Ba2CaSe3 [P-3m1], at 600 K | r2SCAN+rVV10 | frequency below which heat is carried (50%): 52 cm-1 | frequency below which heat is carried (90%): 102 cm-1
silver vanadium oxide AgV₂O₆ [P-1, no. 2], T = 300 K | r²SCAN | frequency below which heat is carried (50%): 83 cm-1 | frequency below which heat is carried (90%): 345 cm-1
NiCr2S4 [C2/m], at 300 K | r²SCAN | frequency below which heat is carried (50%): 74 cm-1 | frequency below which heat is carried (90%): 174 cm-1
KScSeS [R3m], at 600 K | r²SCAN | frequency below which heat is carried (50%): 75 cm-1 | frequency below which heat is carried (90%): 164 cm-1
zinc orthotitanate [Fd-3m, no. 227], T = 600 K | r²SCAN | frequency below which heat is carried (50%): 62 cm-1 | frequency below which heat is carried (90%): 225 cm-1
cobalt niobium sulfide CoNb₂S₆ [P-1, no. 2], T = 600 K | r2SCAN+rVV10 | frequency below which heat is carried (50%): 76 cm-1 | frequency below which heat is carried (90%): 195 cm-1
Ba3Rh2HfO9 [P-3m1], at 300 K | r²SCAN | frequency below which heat is carried (50%): 59 cm-1 | frequency below which heat is carried (90%): 190 cm-1
PtSe2 [R-3m], at 300 K | r2SCAN+rVV10 | frequency below which heat is carried (50%): 71 cm-1 | frequency below which heat is carried (90%): 123 cm-1
Zn3MnFe8O16 [P-4m2], at 600 K | r2SCAN+U | frequency below which heat is carried (50%): 64 cm-1 | frequency below which heat is carried (90%): 126 cm-1
CrW₂Te₂Se₄ [Pc, no. 7], T = 300 K | r2SCAN+rVV10 | frequency below which heat is carried (50%): 63 cm-1 | frequency below which heat is carried (90%): 103 cm-1
ScGaO3 [P63cm], at 600 K | r²SCAN | frequency below which heat is carried (50%): 78 cm-1 | frequency below which heat is carried (90%): 202 cm-1
Ba₂VS₃F₂ [Pnma, no. 62], T = 300 K | r²SCAN | frequency below which heat is carried (50%): 39 cm-1 | frequency below which heat is carried (90%): 113 cm-1
yttrium vanadium oxide YVO₃ [P6₃cm, no. 185], T = 600 K | r2SCAN+U | frequency below which heat is carried (50%): 74 cm-1 | frequency below which heat is carried (90%): 168 cm-1
calcium metagermanate [I4₁/a, no. 88], T = 300 K | r²SCAN | frequency below which heat is carried (50%): 62 cm-1 | frequency below which heat is carried (90%): 141 cm-1
Ge3Si [P-4m2], at 300 K | r²SCAN | frequency below which heat is carried (50%): 59 cm-1 | frequency below which heat is carried (90%): 122 cm-1
strontium gallium aluminum selenide SrGaAlSe₄ [P4/nbm, no. 125], T = 600 K | r2SCAN+rVV10 | frequency below which heat is carried (50%): 43 cm-1 | frequency below which heat is carried (90%): 130 cm-1